Simulation summary

Task: estimate the DFT-HSE06 result for a Cu interstitial ($\mathrm{Cu_{i}}$) in β-Ga$_2$O$_3$ in C2/m, No. 12.
Answer: (+2/+1) charge transition level above the VBM 1.33 eV, (+2/+1) charge transition level below the CBM 2.88 eV, (+1/0) charge transition level above the VBM 4.18 eV and (+1/0) charge transition level below the CBM 0.03 eV

Task: estimate the r²SCAN with HSE06 band edges result for Cr on Te's site in Ge(TeO3)2 in P21/c.
Answer: (+2/+1) charge transition level above the VBM 1.17 eV, (+2/+1) charge transition level below the CBM 4.21 eV, (+1/0) charge transition level above the VBM 2.29 eV, (+1/0) charge transition level below the CBM 3.09 eV, (0/-1) charge transition level above the VBM 2.77 eV and (0/-1) charge transition level below the CBM 2.61 eV

Q: What does r²SCAN with HSE06 band edges give for O on P's site in Cd2Si2AsP3 in C2 (site 4c at 0.25 0.24 0.3)?
A: The (+1/-1) charge transition level above the VBM is 1.47 eV and the (+1/-1) charge transition level below the CBM is 0.44 eV.

Task: estimate the DFT-HSE06 result for a vacant O site ($\mathrm{Va_{O}}$) in O$_3$PbTi in C2/c, No. 15 (8f (0.1, 0.32, 0.42)) (remark: further charges may be stable).
Answer: (+2/0) charge transition level above the VBM 3.11 eV and (+2/0) charge transition level below the CBM 0.74 eV